1. ScZrN (space group P-6m2, no. 187): r2SCAN+SOC cell volume V (Z = 2) 95.51 Å³